| Compound | Symmetry | Theory | Result |
|---|---|---|---|
| Ag₂Mg₅La₃ | P4/mbm, tetragonal | DFT (r2SCAN) | energy above hull (E_hull) 19 meV per atom; cohesive energy of the solid 2.81 eV per atom; DOS at the Fermi level 0.66 per eV per atom; unrenormalised electronic heat capacity coefficient 15.6 mJ/(mol K²); volumetric mass density 4.69 g/cc |
| Co₂Ca₂GeN | Immm, orthorhombic | DFT (r2SCAN) | energy above hull (E_hull) 40 meV per atom; cohesive energy of the solid 4.28 eV per atom; DOS at the Fermi level 0.24 per eV per atom; unrenormalised electronic heat capacity coefficient 3.36 mJ/(mol K²); volumetric mass density 4.57 g/cc |
| Sc₆Te₃Se₂ | C2/m, monoclinic | r2SCAN, harmonic | ω_upper/ω_lower of the lowest phonon gap (r2SCAN, 1 if none) 1.06; DFT-r2SCAN zero point energy 27.2 meV per atom; vibrational entropy S_vib at 298 K (r2SCAN) 410 J/(mol K) |
| CuNiV₂ | P2₁/m, monoclinic | PET-OMat, harmonic, at constant volume, on a structure that the potential relaxed and DFT didn't | lattice specific heat Cv at 298 K (harmonic phonons, ML potential) 92.0 J/(mol K) |